- o-zirconium(IV) nitride: phonons at Γ and the response to a field (r²SCAN) static permittivity, as AMSET was given it 57.0, polar phonon's effective energy 70 meV
- β-arsenic(III) telluride (space group R3̄m): HSE06 with spin–orbit coupling undoped conductivity over relaxation time (a, 300 K) 0.0032 ×10¹⁸ per Ω m s, undoped conductivity over relaxation time (a, 600 K) 0.36 ×10¹⁸ per Ω m s, undoped conductivity over relaxation time (a, 900 K) 2.4 ×10¹⁸ per Ω m s, undoped conductivity over relaxation time (c, 300 K) 0.0016 ×10¹⁸ per Ω m s, undoped conductivity over relaxation time (c, 600 K) 0.18 ×10¹⁸ per Ω m s, undoped conductivity over relaxation time (c, 900 K) 1.2 ×10¹⁸ per Ω m s
- Y2NiRhO6 (space group P21/c): r²SCAN+U calculated band gap 0.00 eV
- Cu₂Mg₃ (space group P4/mbm): DFT-r2SCAN (remark: metallic, and in good metals electrons carry most of the heat) bulk over shear modulus 1.70, longitudinal sound speed 5.41 km/s, transverse sound speed 3.10 km/s, mean sound speed 3.45 km/s, Debye temperature 400 K, minimum lattice thermal conductivity 0.98 W/(m K)